DFT results

FeCo3Ga2 [P-3m1], (0001) surface, ending in half a plane of Co over Ga, Co and Ga and, on the other side, ending in half a plane of Co over Ga / r2SCAN meta-GGA / mean E_surf 1.85 J/m2 / mean surface stress (fxx + fyy)/2 (tension positive) 2.4 N/m
Sr₂Sb(103) surface [I4/mmm], Sr-terminated, with Sr and Sb beneath and, on the other side, Sr-terminated, with Sb beneath / r²SCAN+rVV10 / mean E_surf 0.71 J/m2 / mean surface stress (fxx + fyy)/2 (tension positive) 0.6 N/m
TiW4B6 [Cmmm], (110) surface, ending in W over B and B and, on the other side, ending in B over W, B and Ti / r2SCAN meta-GGA / mean E_surf 3.52 J/m2 / mean surface stress (fxx + fyy)/2 (tension positive) 4.8 N/m
LuCuIn(112̄1) surface [P6̄2m], terminated by 2 Cu, with 2 Lu beneath and, on the other side, CuIn-terminated, with Lu beneath / r2SCAN meta-GGA / mean E_surf 1.25 J/m2 / mean surface stress (fxx + fyy)/2 (tension positive) 1.1 N/m
Ca₃YV₄O₁₂(001) surface [Pm], terminated by 2 O, with Y beneath and, on the other side, terminated by 2 O, with Ca, O, 2 V, O, Ca, 2 O and 2 O beneath / r2SCAN meta-GGA / mean E_surf 1.34 J/m2 / mean surface stress (fxx + fyy)/2 (tension positive) -0.3 N/m
LuNi4Au [F-43m], (111) surface, ending in Au over Ni and, on the other side, ending in 3 Ni over Lu / r2SCAN meta-GGA / mean E_surf 1.92 J/m2 / mean surface stress (fxx + fyy)/2 (tension positive) 1.1 N/m
Cd₈Te₇Se(210) surface [F4̄3m], terminated by a half-occupied layer of Te, with Cd beneath / r²SCAN+rVV10 / mean E_surf 0.56 J/m2 / occupied surface-state level above the bulk VBM 0.74 eV / mean surface stress (fxx + fyy)/2 (tension positive) 0.2 N/m
double perovskite Ba₂YSbO₆(100) surface [Fm3̄m], O-terminated, with 2 Ba beneath and, on the other side, YSbO₄-terminated, with O beneath / r2SCAN meta-GGA / mean E_surf 1.16 J/m2 / occupied surface-state level above the bulk VBM 0.42 eV / energy of the lowest unoccupied surface state below the CBM 1.80 eV / mean surface stress (fxx + fyy)/2 (tension positive) 1.9 N/m